Computed values

Ba5Si2N6 (P212121) by DFT (r2SCAN) -> Fröhlich coupling constant α for electrons 1.94, electron polaron stabilization energy 89 meV, polaron-renormalized electron effective mass 1.2 mₑ, average energy of the polar longitudinal-optic modes 45 meV
orthorhombic CdGaON (Pca21, No. 29) by DFT (r2SCAN) -> Fröhlich coupling constant α for electrons 0.507, electron polaron stabilization energy 32 meV, polaron-renormalized electron effective mass 0.16 mₑ, hole–LO-phonon Fröhlich coupling α_h 1.55, hole polaron binding energy 100 meV, h⁺ polaron eff. mass 2.2 mₑ
tetragonal Sr5Bi2O2 (P4/mmm, No. 123) by r²SCAN+rVV10 and r²SCAN -> Fröhlich coupling constant α for electrons 0.995, electron polaron stabilization energy 27 meV, polaron-renormalized electron effective mass 0.27 mₑ, hole–LO-phonon Fröhlich coupling α_h 1.04, hole polaron binding energy 27 meV, h⁺ polaron eff. mass 0.36 mₑ
BiZrO4 (P-1) by DFT (r2SCAN) -> Fröhlich coupling constant α for electrons 2.24, electron polaron stabilization energy 147 meV, polaron-renormalized electron effective mass 1.7 mₑ, hole–LO-phonon Fröhlich coupling α_h 3.29, hole polaron binding energy 220 meV, h⁺ polaron eff. mass 5.0 mₑ